Simulation summary

When Y2Zr3Rh2 [C2/m] is calculated with r2SCAN, the PDOS(E_F) of yttrium 4d orbitals per eV per atom of Y is 1.08, the PDOS(E_F) of zirconium 4d orbitals per eV per atom of Zr is 1.00 and the PDOS(E_F) of rhodium 4d orbitals per eV per atom of Rh is 0.26.
We ran HSE06 on CaCuPtSi2 [I-4m2] (+2.4% biaxial strain in the (001) plane, other dimensions held) and found that its softest optical mode frequency at q = 0 (negative if unstable) is 73.92 cm^-1.
When Pr2GeAs (111) [Cmcm] is calculated with r2SCAN (remark: perhaps lowered by a distortion), the surface energy per unit area is 0.8 J m-2.
When Y4Ru2Cu [R-3m] is calculated with r2SCAN, the PDOS(E_F) of yttrium 4d orbitals per eV per atom of Y is 0.51, the PDOS(E_F) of ruthenium 4d orbitals per eV per atom of Ru is 0.25 and the PDOS(E_F) of copper 3d orbitals per eV per atom of Cu is 0.029.
When PaTl3Po4 [Cmmm] is calculated with r2SCAN+rVV10, the electron effective mass along c is 5.1 m0, the electron m* (∥ a) is 6.8 m0 and the effective electron mass in the b direction is 28 m0.
When holes in AgZnPO4 [P21/c] is calculated with HSE06+SOC, the (PF/τ)_max (300 K) is 13 ×10¹⁰ W/(m K² s), the (PF/τ)_max (600 K) is 15 ×10¹⁰ W/(m K² s) and the (PF/τ)_max (900 K) is 15 ×10¹⁰ W/(m K² s).
When F_S in Ag3VSe3S [R3m] (in the growth regime where the defect forms most readily) is calculated with r2SCAN+rVV10 with HSE06 band edges, the defect formation energy of the +1 charge state for E_F at the valence band edge is 1.21 eV, the defect formation energy of the 0 charge state for E_F at the valence band edge is 1.31 eV and the defect formation energy of the -1 charge state for E_F at the valence band edge is 2.72 eV.
We ran r2SCAN on Nb6WAl [Amm2] and found that its unscreened Drude plasma energy is 4.17 eV, its smallest principal Drude plasma energy ħω_p is 3.27 eV, its ħω of the lowest plasmon is 21.49 eV, its quasi-static Q_LSPR (−ε_1/ε_2) at 633 nm is 0.35, its solar absorptivity of the opaque material is 34 % and its luminous transmittance of a 10 nm thick film is 17 %.
We ran r2SCAN on Si0.92B0.08O0.59N0.92 glass (remark: a learned potential made the glass) and found that its total dielectric constant (electronic + ionic) is 6.971.
When BiGaRuO6 [P42nm] is calculated with HSE06, the calculated bandgap is 1.1 eV.
When Ca2Pt4AgGe3 [P-4m2] is calculated with r2SCAN, the reflectance at a wavelength of 450 nm is 42 %, the reflectance at a wavelength of 550 nm is 58 %, the reflectance at a wavelength of 633 nm is 59 % and the reflectance at a wavelength of 650 nm is 60 %.
When La2B3C2 [P2/m] is calculated with r2SCAN (remark: metallic, and in good metals electrons carry most of the heat), the Pugh's ratio B/G is 2.24, the longitudinal sound velocity v_L is 5.12 km/s, the S-wave velocity V_S is 2.71 km/s, the average sound velocity is 3.03 km/s, the Debye temperature T_D is 366 K and the theoretical minimum κ_L is 0.97 W m-1 K-1.
We ran r2SCAN on AgGeS2 [Pmn21] and found that its reflectance at a wavelength of 450 nm is 25 %, its reflectance at a wavelength of 550 nm is 27 %, its reflectance at a wavelength of 633 nm is 32 % and its reflectance at a wavelength of 650 nm is 33 %.
We ran r2SCAN+rVV10 on Rb2LiCl3 [Cmcm] and found that its electric field gradient V_zz at Li is 0.02 ×10²¹ V/m², its EFG asymmetry parameter η at the Li site is 0.37, its modulus of the lithium nuclear quadrupole coupling e²Qq/h is 0.019 MHz and its highest Li NQR frequency is 0.010 MHz.
When purple plague (AuAl2) [Fm-3m] (at 600 K) is calculated with r2SCAN, the phonon frequency below which 50% of the heat is carried is 71 cm^-1 and the phonon frequency below which 90% of the heat is carried is 243 cm^-1.
When Pd_Co in L12 VCo3 (1 of 24 replaced) is calculated with r2SCAN, the unit-cell parameter a is 3.494 Å, the average distance from the dopant site to its 12 nearest neighbors is 2.525 Å and the ΔV_atom/V_atom is 1.561 %.